First-principles data

At the r²SCAN+rVV10 level, NiCsPS₄ (I4/mcm, tetragonal) shows an energy above hull of 48 meV/atom, a cohesive energy of 3.81 eV/atom and a density of 2.78 g/cm³.

At the r2SCAN meta-GGA level, GaNiLa₂Se₅ (Cmc2₁, orthorhombic) shows an energy above hull of 90 meV/atom, a cohesive energy of 4.57 eV/atom and a density of 5.97 g/cm³.

According to r2SCAN meta-GGA, Cd₂NaF₅ (Cmcm, orthorhombic) has an energy above hull of 56 meV/atom, a cohesive energy of 3.50 eV/atom and a density of 4.28 g/cm³.

At the r2SCAN meta-GGA level, CaBa₂F₆ (Immm, orthorhombic) shows an energy above hull of 43 meV/atom, a cohesive energy of 5.43 eV/atom and a density of 4.51 g/cm³.

At the r²SCAN+rVV10 level, Sn₅CaBr₁₂ (C2/m, monoclinic) shows an energy above hull of 42 meV/atom, a cohesive energy of 3.11 eV/atom, a density of 4.38 g/cm³ and a formation energy with spin-orbit coupling of -1.024 eV/atom.

According to r²SCAN+rVV10, C₁₅H₁₃ClN₂O (P2₁, monoclinic) has an energy above hull of 229 meV/atom, a cohesive energy of 5.08 eV/atom and a density of 1.42 g/cm³.

At the r²SCAN+rVV10 level, C6H4FeN3O4S (P-1) shows an energy above hull of 565 meV/atom, a cohesive energy of 4.81 eV/atom and a density of 2.01 g/cm³.

At the r2SCAN meta-GGA level, RuAgNa₂F₈ (Cmmm, orthorhombic) shows an energy above hull of 14 meV/atom, a cohesive energy of 3.75 eV/atom and a density of 3.95 g/cm³.

At the r2SCAN meta-GGA level, BiLaBa₂O₆ (P2₁/c, monoclinic) shows an energy above hull of 0.0 meV/atom, a cohesive energy of 5.33 eV/atom, a density of 7.00 g/cm³ and a formation energy with spin-orbit coupling of -2.554 eV/atom.

At the r2SCAN meta-GGA level, Rb₂Sr₂C₃O₉ (I2₁3, cubic) shows an energy above hull of 1 meV/atom, a cohesive energy of 5.59 eV/atom and a density of 3.67 g/cm³.

According to r2SCAN meta-GGA, Hg2PdF6 (P42/mnm) has an energy above hull of 44 meV/atom, a cohesive energy of 2.65 eV/atom, a density of 7.27 g/cm³ and a formation energy with spin-orbit coupling of -1.489 eV/atom.

At the r²SCAN+U level, NpCdCa₂O₆ (R3, rhombohedral) shows an energy above hull of 31 meV/atom and a density of 6.12 g/cm³.

At the r²SCAN+rVV10 level, C12H30N8O6Pt (P-1) shows an energy above hull of 111 meV/atom, a cohesive energy of 4.33 eV/atom, a density of 2.06 g/cm³ and a formation energy with spin-orbit coupling of -0.399 eV/atom.

At the r²SCAN+U+rVV10 level, Co₂RbCs₃Br₈ (P3̄m1, trigonal) shows an energy above hull of 65 meV/atom and a density of 3.77 g/cm³.

According to r2SCAN meta-GGA, Pr₃NS₃ (Pnma, orthorhombic) (remark: 4f levels left out) has an energy above hull of 0.0 meV/atom and a density of 5.30 g/cm³.

According to r2SCAN meta-GGA, CeCuSbH (P3m1) has an energy above hull of 0.0 meV/atom, a cohesive energy of 4.00 eV/atom, a density of 7.31 g/cm³ and a formation energy with spin-orbit coupling of -0.806 eV/atom.

At the r2SCAN meta-GGA level, AuSO4 (C2/c) shows an energy above hull of 68 meV/atom, a cohesive energy of 3.81 eV/atom, a density of 5.65 g/cm³ and a formation energy with spin-orbit coupling of -0.855 eV/atom.

According to r2SCAN meta-GGA, PuSr₂NaO₆ (P2₁/c, monoclinic) has an energy above hull of 0.0 meV/atom, a cohesive energy of 5.29 eV/atom, a density of 6.09 g/cm³ and a formation energy with spin-orbit coupling of -2.860 eV/atom.

At the r²SCAN+rVV10 level, Cs3Pu2Cl8 (P-1) shows an energy above hull of 34 meV/atom, a cohesive energy of 3.95 eV/atom, a density of 4.27 g/cm³ and a formation energy with spin-orbit coupling of -2.361 eV/atom.

According to r2SCAN meta-GGA, Hf₂BaLiF₁₁ (I4/m, tetragonal) has an energy above hull of 0.0 meV/atom, a cohesive energy of 5.78 eV/atom, a density of 6.32 g/cm³ and a formation energy with spin-orbit coupling of -4.038 eV/atom.

At the r²SCAN+U level, Fe4Ti2O9 (P-1) shows an energy above hull of 18 meV/atom and a density of 4.91 g/cm³.

At the r²SCAN+U level, VF3 (I41/a) shows an energy above hull of 15 meV/atom and a density of 2.57 g/cm³. In experiments on VF3 (R-3c), the density is 3392 kg/m³ (292 K).

At the r²SCAN+rVV10 level, C32H20Cu2Mo4N4O17 (P-1) shows an energy above hull of 191 meV/atom, a cohesive energy of 5.52 eV/atom and a density of 2.48 g/cm³.

At the r²SCAN+rVV10 level, Cd₂Cs₃Br₂Cl₅ (I4/mmm, tetragonal) shows an energy above hull of 0.0 meV/atom, a cohesive energy of 3.07 eV/atom and a density of 4.16 g/cm³.